r²SCAN+U gives Fe1 O3 Rh1 (#194) a cell volume (Z = 2) of 108.0 Å³. PBE gives Al1 Ga4 N6 Sc1 (#8) a volume of the unit cell of 288.6 Å³, a number of formula units Z of 2 and a volume per atom of 12.03 Å³. HSE06 gives FeSiO3 (ferrous metasilicate) (#61) a unit cell volume of 893.6 Å³ and a number of formula units Z of 16. r²SCAN predicts that Gd2 I2 Si1 (#164) has a unit cell volume (Z = 1) of 173.1 Å³. PET-OMat-S (machine-learned potential) predicts that ordered Sr0.5Ba0.5RuO3 (#225) has a conventional cell volume of 516.8 Å³ and a number of atoms in the cell of 40. r²SCAN gives Nb2 O7 Sn2 (#12) a cell volume V (22 atoms) of 314.4 Å³ and a volume per atom of 14.29 Å³. PBEsol predicts that Ge3 S1 Se2 Sn1 Te1 (#6) has a unit-cell volume of 187.2 Å³ and a number of formula units Z of 1. PBE gives Mg14AlBi (P-6m2) a unit cell volume of 366.3 Å³ and a number of atoms in the cell of 16. HSE06 predicts that CsRb2K3TeS2Se3 (P1) has a unit cell volume (Z = 1) of 465.8 Å³. r²SCAN predicts that Ca1 In9 Mg3 (#12) has a cell volume V of 660.9 Å³, a number of formula units Z of 2 and a volume per atom of 25.42 Å³. r²SCAN predicts that Ba2 Bi2 Mg1 (#36) has a unit-cell volume of 812.3 Å³ and a number of formula units Z of 4. HSE06 predicts that Sb2Si2O7 (C2/m) has a unit cell volume (22 atoms) of 299.8 Å³. HSE06 predicts that CsIF6 (cesium hexafluoroiodate(V)) (#166) has a volume of the unit cell (hexagonal axes) of 529.6 Å³ and a number of atoms in the cell of 24. HSE06 gives AgMgInSe3 (C2221) a unit cell volume (24 atoms) of 661.9 Å³ and a volume per atom of 27.58 Å³. r²SCAN gives Cu2 Mg1 Se3 Si1 Te1 (#8) a conventional cell volume (Z = 2) of 372.8 Å³ and a volume per atom of 23.30 Å³. PBE predicts that B2 Co3 Y1 (#191) has a unit cell volume (6 atoms) of 65.23 Å³.